First-principles data

r2SCAN+rVV10 gives BaSr$_{2}$SiO (P4/mmm) a Sr quadrupolar coupling magnitude of 66.8 MHz, a maximum strontium nuclear quadrupole resonance (NQR) frequency of 11.1 MHz, a V$_{zz}$(Si) of 1.69 ×10²¹ V/m², a Si quadrupolar asymmetry parameter η$_{Q}$ of 0.00, a V$_{zz}$(O) of -2.21 ×10²¹ V/m² and an O quadrupolar asymmetry parameter η$_{Q}$ of 0.00.
r2SCAN gives the (010) surface of IrP3O9 (P-1) (ending in half a plane of O over half a plane of Ir, half a plane of O and O) a surface energy γ of 1.17 J m⁻².
r2SCAN gives La$_{2}$Mg (I4/mmm) a perceptual lightness L* of 85, a CIELAB a* of -2, a CIE b* of 3 and a C* of 4.
r2SCAN+rVV10 gives the (101) facet of TlCl$_{2}$ (I4$_{1}$/a) (terminated by TlCl over Cl) a tensile surface stress τ averaged over in-plane directions of 0.3 N/m.
PET-OMat-S+D3(BJ) (machine-learned potential) predicts that TiW$_{2}$O$_{8}$ (P$\bar{3}$m1) has a min. optical phonon freq. at Γ (imag. as negative) of 63.20 cm^-1.
r2SCAN predicts that FeRh$_{3}$Ga$_{2}$ (P$\bar{3}$m1) (remark: metallic, and in good metals electrons carry most of the heat) has a bulk/shear modulus ratio of 3.05, a compressional wave velocity of 5.46 km s⁻¹, a transverse acoustic velocity of 2.61 km s⁻¹, a mean sound velocity v$_{m}$ of 2.94 km s⁻¹, a Debye temperature (Θ$_{D}$) of 368 K and a glass limit of κ$_{lat}$ of 1.1 W/m-K.
r2SCAN gives the (331) surface of WRe7 (Fm-3m) a surface energy γ of 3.22 J m⁻².
r2SCAN predicts that ScRhIr$_{2}$B$_{2}$ (Cmmm) has an elastic stiffness constant C$_{11}$ of 433 GPa, an elastic stiffness constant C$_{12}$ of 142 GPa, an elastic stiffness constant C$_{13}$ of 202 GPa, an elastic stiffness constant C$_{22}$ of 417 GPa, an elastic stiffness constant C$_{23}$ of 190 GPa and an elastic stiffness constant C$_{33}$ of 424 GPa.
HSE06+BSE gives SrB$_{2}$PtO$_{6}$ (R$\bar{3}$) ((11$\bar{2}$0) in-plane biaxial strain of +3%) a lowest optically allowed excitonic transition energy of 3.408 eV.
r2SCAN+rVV10 gives C$_{16}$H$_{24}$N$_{6}$O$_{10}$ (P$\bar{1}$) an electron effective mass m$_{e}$* at 2° to [110] of 5.4 m0 and an electron effective mass m$_{e}$* at 12° to [01$\bar{1}$] of 36 m0.
r2SCAN predicts that LaYCo$_{2}$Sn$_{2}$C (Cm) has an average net Bader charge per La atom of 1.51 e, an average net Bader charge per Y atom of 1.73 e, an average net Bader charge per Co atom of -0.45 e, an average net Bader charge per Sn atom of -0.55 e and an average net Bader charge per C atom of -1.25 e.
r2SCAN gives Ca$_{2}$Pd$_{3}$Au (R$\bar{3}$m) an unscreened Drude plasma energy of 4.29 eV, a smallest eigenvalue of the unscreened plasma frequency tensor of 3.93 eV, a lowest volume plasmon energy E$_{p}$ of 8.79 eV, a quasi-static Q$_{LSPR}$ (−ε$_{1}$/ε$_{2}$) at 633 nm of 0.48, a solar-weighted absorptance of an optically thick sample of 39 % and a light transmittance τ$_{v}$ of a 10 nm layer of 31 %.
r2SCAN+rVV10 with HSE06 band edges predicts that V$_{\mathrm{Tl}}$ in TlDySe$_{2}$ (R$\bar{3}$m) (under the most favorable growth conditions for the defect) has a formation energy at the VBM for charge state 0 of 0.22 eV and a formation energy at the VBM for charge state -1 of 0.23 eV.
r2SCAN gives SrNb$_{2}$F$_{11}$ (Ibam) a density ρ of 3.73 g cm⁻³.
r2SCAN gives Nb$_{2}$Ru$_{3}$Sn$_{2}$ (R3m) (at 300 kelvin) a cubic force at classical thermal amplitudes (% of harmonic) of 13, a percentage contribution of four-phonon processes to the scattering of heat-carrying phonons of 3 and a wave-like tunneling share of κ$_{L}$ in percent of 1.
r2SCAN's bands fitted to HSE06's (with spin-orbit coupling) gives NaMgBO$_{3}$ (C2/c) a HSE06+SOC band gap of the bands used of 5.81 eV.
r2SCAN+rVV10 predicts that CrMo2Te2Se4 (Pc) has a bulk modulus of 44 GPa.
HSE06 gives Ni$_{9}$O$_{10}$ (P$\bar{1}$) a calculated E$_{g}$ (direct) of 2.00 eV.
optB88-vdW gives Pb$_{4}$SnSe$_{3}$Te$_{2}$ (R3m) an electron effective mass m* of 0.15 m0.
r2SCAN gives Hf2Co3Ni (R-3m) (remark: metallic, and in good metals electrons carry most of the heat) a bulk/shear modulus ratio of 2.28, a compressional wave velocity of 4.83 km s⁻¹, a transverse acoustic velocity of 2.54 km s⁻¹, a mean sound velocity v$_{m}$ of 2.84 km s⁻¹, a Debye temperature (Θ$_{D}$) of 354 K and a glass limit of κ$_{lat}$ of 0.97 W/m-K.
PBEsol gives SrCaCdAsSb (Cmc2$_{1}$) (remark: doubtful) a static relative permittivity of 18.1.
r2SCAN predicts that the (001) surface of ScRuSn (I4/mmm) (ending in ScSn over 2 Ru) has a vertical relaxation of surface scandium (negative towards the centre of the slab) of -0.07 Å and a vertical relaxation of surface tin (negative towards the centre of the slab) of 0.05 Å.
PBEsol gives NaCdF$_{3}$ (R3c) (-1% [11$\bar{2}$0] uniaxial strain) an atomic volume of 14.4 Å3/atom.
r2SCAN predicts that the (001) surface of Ba3Zr2O7 (I4/mmm) (ending in O over Ba) has a surface energy γ of 0.59 J m⁻².
r2SCAN+rVV10 predicts that C$_{15}$H$_{10}$ClNO$_{4}$S (P$\bar{1}$) has an electron effective mass m* of 2.40 m0.
r2SCAN predicts that Ho2Pt5Si2 (P4/mmm) has a spectral bandwidth of optical hyperbolicity of 0.00 eV, a CIELAB chroma of 5.6, a L* value of 84, a colour coordinate a* of -2, a yellowness (b*) of 5 and a minimum principal-axis plasma energy ħω_p,min of 2.43 eV.
r2SCAN predicts that Cs2TiGe3O9 (P63/m) has an rms thermal displacement of Cs atoms parallel to c at 298 K of 0.111 Å, an rms thermal displacement of Cs atoms normal to the c axis at 298 K of 0.118 Å, an rms thermal displacement of Ti atoms parallel to c at 298 K of 0.065 Å, an rms thermal displacement of Ti atoms normal to the c axis at 298 K of 0.076 Å, an rms thermal displacement of Ge atoms parallel to c at 298 K of 0.074 Å and an rms thermal displacement of Ge atoms normal to the c axis at 298 K of 0.070 Å.
r2SCAN+U gives AuCrF6 (R-3) a Cr magnetic moment of 2.24 μ_B, an Au magnetic moment of -0.97 μ_B and a F magnetic moment of -0.11 μ_B.
r2SCAN gives In$_{3}$O$_{4}$F (Cc) an electron DOS effective mass of 0.23 m0, a conduction band effective density of states N$_{c}$ at 300 K of 2.8e+18 cm^-3, an energy separation between the two lowest conduction bands of 3.57 eV, a hole effective mass of 5.2 m0, a hole density-of-states effective mass of 9.2 m0 and an effective density of states in the valence band at 300 K of 7e+20 cm^-3.
HSEsol predicts that Sr3AsIBr2 (P4/mmm) has a bulk modulus of 32 GPa.
r2SCAN+rVV10 gives Cs$_{3}$Y$_{2}$ThS$_{6}$ (C2/m) a plasma energy ħω_p of 2.19 eV, an rms electron group velocity at E$_{F}$ of 4.13 ×10⁵ m/s, a product of resistivity and mean free path of 44.0 ×10⁻¹⁶ Ω m², a lowest plasma frequency ω$_{p}$ of 1.90 eV, a ħω_p (max) of 2.33 eV and a ρ × λ (best axis) of 39.7 ×10⁻¹⁶ Ω m².
PBE0 predicts that Sr$_{2}$Hf$_{3}$O$_{8}$ (C2/m) (remark: without LO-TO splitting) has a highest phonon wavenumber at q = 0 (without LO–TO splitting) of 667 cm^-1.